Simulation summary

DFT-PBEsol run on Li3ReO4 (Imm2) finished: density = 4.792 g/cm³, mean distance to the nearest neighbour = 1.890 Å, lattice constant a = 6.230 Å, lattice constant b = 7.546 Å, lattice constant c = 3.995 Å, mean distance from the Li site to its first shell of neighbours = 2.006 Å
DFT-r2SCAN run on Nb4MoS8 (P6_3/mmc, #194) finished: shear modulus = 67.8 GPa, Young's modulus = 164 GPa, Poisson ratio = 0.21, density = 5.03 g/cm³, hydrostatic bulk modulus = 92.3 GPa, universal anisotropy index = 0.11
DFT-HSE06 run on Rb2PdCr2Te2Se2 (Fmm2, #42) finished: calculated band gap = 1.4 eV
DFT-HSE06 run on Na3Sm2TbTe6 (C2/m) (remark: 4f levels left out) finished: calculated least direct gap = 2.34 eV, calculated band gap with spin-orbit coupling = 1.42 eV, calculated least direct gap with spin-orbit coupling = 2.21 eV
DFT-PBEsol run on CsCdAs (C2/m, #12) finished: shear modulus (Hill average) = 8.36 GPa, Young's modulus (Hill average) = 21.44 GPa, Poisson's ratio (Hill average) = 0.282, longitudinal speed of sound in a polycrystal = 2.332 km/s, transverse speed of sound in a polycrystal = 1.286 km/s
r²SCAN + spin-orbit coupling run on ScCo (Cmcm, #63) finished: orbital moments (spins along c, Sc) = -0.004 μB, orbital moments (spins along c, Co) = 0.049 μB
r²SCAN+rVV10 run on CsRbSiSeS2 (C2/m, #12) finished: nearest neighbours (Si–S) = 2.07 Å, nearest neighbours (Si–Se) = 2.22 Å, nearest neighbours (Rb–S) = 3.32 Å, nearest neighbours (Cs–S) = 3.47 Å
r²SCAN+rVV10 run on Pnma YScO3(100) on F-43m SiC(110) finished: work of separation = 2.90 J/m², shortest distance across = 1.69 Å, interface dipole = -2.35 eV
r²SCAN with HSE06 band edges run on magnesium cyanamide (R-3m, #166), point defect V_N (remark: further charges may be stable) finished: zero phonon line (hole capture at charge 0) = 3.96 eV, relaxation energy (hole capture at charge 0) = 1.35 eV, mean phonon energy (hole capture at charge 0) = 105 meV, lower bound on the Huang Rhys factor (hole capture at charge 0) = 12.9, classical barrier to nonradiative capture (hole capture at charge 0) = 1.26 eV, emission peak if radiative (hole capture at charge 0) = 2.61 eV
PET-OMAD-S (machine-learned potential) run on potassium telluride (P4/nmm, #129) finished: formation energy = -1.0 eV per atom
DFT-r2SCAN run on ScGeTaO6 (P4_2nm, #102) finished: energy above hull = 57 meV/atom, cohesive energy = 6.53 eV/atom, density = 6.64 g/cm³, formation energy with spin-orbit coupling = -2.868 eV/atom
DFT-r2SCAN run on Zn3Al2Se6 (R3, #146) finished: largest shear thickness coupling k2 = 0.3 %, largest clamped film e31f = 0.10 C/m², largest harvesting figure = 0.13 GPa